Simulation summary

crystal, symmetry, case, theory, remark, result
monoclinic Rh7Bi4S4(001), C2/m, -, "BEEF-vdW, on RPBE's structures", -, E_ads of OOH (BEEF-vdW) 3.63 eV
tetragonal LaCuOS (lanthanum copper oxysulfide), P4/nmm, "hydrogen interstitial, growth conditions giving the lowest defect formation energy", r2SCAN with HSE06 band edges, -, formation energy in the +1 charge state with the Fermi level at the valence band maximum 0.61 eV; formation energy in the 0 charge state with the Fermi level at the valence band maximum 2.55 eV; formation energy in the -1 charge state with the Fermi level at the valence band maximum 3.63 eV
InSiS3, P-31m, -, r2SCAN, -, first-step mass loss due to S release 26.8 %
orthorhombic HfPd5Au6, Immm, -, r2SCAN, -, Im ε_inter at ħω = 3 eV 13; Im ε_inter at ħω = 5 eV 6.2
cubic CdIn2S4 (cadmium indium sulfide), Fd-3m, hole-type charge carriers, r2SCAN + SOC, -, maximum S²σ/τ at 300 K 34 ×10¹⁰ W/(m K² s); maximum S²σ/τ at 600 K 46 ×10¹⁰ W/(m K² s); maximum S²σ/τ at 900 K 55 ×10¹⁰ W/(m K² s)
monoclinic Pb2CoPuO6, C2/m, -, r2SCAN+U, -, theoretical bandgap 0.91 eV
monoclinic Ag2CuAl, P2/m, -, HSE06, without LO-TO splitting, maximum zone-center phonon frequency (no LO-TO splitting) 256 1/cm
rhombohedral Rh4Pd3(0001), R-3m, -, RPBE, -, DFT-RPBE adsorption energy E_ads of H -0.20 eV
orthorhombic Ti3Mo2Zn, Cmmm, -, r2SCAN, -, unscreened Drude plasma energy 4.71 eV; smallest principal Drude plasma energy ħω_p 3.97 eV; energy of the lowest-lying plasmon 15.25 eV; percentage of solar radiation absorbed by an opaque slab 38 %; daylight transmission at 10 nm thickness 16 %; width of the hyperbolic frequency range 0.00 eV
monoclinic La4Cu3MoO12, P2_1/m, -, r2SCAN+U, -, electric field gradient (EFG) V_zz at molybdenum nuclei -8.27 ×10²¹ V/m²; η_Q(Mo) 0.13; modulus of the molybdenum nuclear quadrupole coupling e²Qq/h 4.40 MHz; highest ν_NQR(Mo) 1.32 MHz
rhombohedral KScIn2Cl6, R-3, -, r2SCAN+rVV10, -, pressure coefficient of the band gap dE_g/dP -31.7 meV/GPa; theoretical band gap volume deformation potential 0.50 eV; theoretical a_V (lowest direct gap) 0.83 eV; hydrostatic bulk modulus 15.8 GPa
Ag3V4O12, P1, -, r2SCAN+U, -, bulk modulus 71 GPa